According to PET-OMAD-S (machine-learned potential), WAl4 (space group Cm) has a unit cell volume (30 atoms) of 474.6 Å³ and a volume per atom of 15.82 Å³.